First-principles data

* LaRhSe3 in Pnma: r2SCAN+rVV10 unit cell volume (Z = 4) 439.6 Å³, volume per atom 21.98 Å³
* AlIn2GaP3As in Cm: GGA-PBE unit cell volume 386.1 Å³, number of formula units Z 2, volume per atom 24.13 Å³
* Ga4Al2Sb3As3 in Cm: PET-OMAD-S+D3(BJ) (machine-learned potential) unit-cell volume 598.7 Å³, number of formula units Z 2, volume per atom 24.95 Å³
* LaGa2 in P6/mmm: GGA-PBEsol unit cell volume (3 atoms) 69.27 Å³